DFT results

r2SCAN predicts that a (011)-oriented surface of Rh3IrGe4 [Pm, no. 6] (top layer 2 Ge, then RhIr) has a workfunction of 4.63 eV.
r2SCAN gives a (110)-oriented surface of Li2AuAl [F-43m, no. 216] a workfunction of 3.88 eV.
r2SCAN predicts that a (10-10)-oriented surface of Na3IrHg2Sn3 [P-62m, no. 189] has a workfunction of 3.29 eV.
r2SCAN predicts that a (100)-oriented surface of MgCuZn2Se4 [I-42m, no. 121] (5.6 Å slab) has a workfunction of 4.02 eV.
HSE06 gives the (10-10) surface of Fe6Ge2P [P-62m] (5.5 Å film) a workfunction of 4.54 eV.
r2SCAN predicts that the (10-1) surface of Hf5TaC6 [C2/m] has a workfunction of 3.72 eV.
PBEsol gives the (010) surface of In2AlSb3 [Cm] (8.6 Å film) a workfunction of 4.36 eV.
r2SCAN predicts that a (111)-oriented surface of B2 ScPd has a workfunction of 3.42 eV.
r2SCAN predicts that the (150) surface of Mg2Pt4Si3 [Cmce] has a workfunction of 4.55 eV.
r2SCAN predicts that a (0001)-oriented surface of Nb3Se4 [P63/m, no. 176] (3.4 Å slab) has a workfunction of 4.50 eV.
r2SCAN predicts that a (100)-oriented surface of Sr6Mg2N [Fm-3m, no. 225] (top layer Sr4N, then Sr) has a workfunction of 2.65 eV.
r2SCAN predicts that a (0001)-oriented surface of Mg2RuIn [P63/mmc, no. 194] (8.3 Å slab) (remark: doubtful) has a workfunction of 3.37 eV.
LDA predicts that a slab model of the (100) surface of Pd7Ni5 (thickness ~11 Å, Au replacing the outermost Ni atoms) has a workfunction of 5.39 eV.
r²SCAN-L predicts that a free-standing 2D crystal of ZrTiSe2Te2 has a workfunction of 5.06 eV.
PBEsol gives a (11-20)-oriented surface of Hf3ZrCN2 [R3m, no. 160] (8.0 Å slab) a workfunction of 3.46 eV.
r2SCAN gives the (110) surface of VRh2Ga [P4/mmm] (5.9 Å film) a workfunction of 4.63 eV.